Computed values

We ran PET-MAD-S 1.6 (machine-learned potential) on Sc4Zr2ZnGaC2 (I4/mmm) and found that its volume of the conventional unit cell is 356.2 Å³ and its number of atoms in the cell is 20. When monoclinic Y3PdGe3 (C2/m) is calculated with DFT-r2SCAN, the volume of the conventional unit cell (Z = 4) is 599.2 Å³. We ran DFT-HSE06 on hexagonal Ba2AgAsSe (P63/mmc) and found that its unit cell volume (Z = 2) is 313.0 Å³. When orthorhombic Sr4Al5Ga (Amm2) is calculated with DFT-PBEsol, the cell volume is 579.6 Å³ and the number of formula units Z is 2. When tetragonal Al3PAs2 (I4/mmm) is calculated with DFT-r2SCAN, the cell volume is 209.5 Å³ and the number of atoms in the cell is 12. When BaSF (C2/m) is calculated with DFT-r2SCAN, the unit cell volume is 273.7 Å³ and the number of formula units Z is 4. When orthorhombic Ho2Ru3Ga9 (Cmcm) is calculated with DFT-r2SCAN, the unit cell volume is 921.8 Å³ and the number of atoms in the cell is 56. We ran DFT-PBE on hexagonal Mg2SmMn9 (P63/mmc) and found that its unit cell volume (24 atoms) is 353.5 Å³.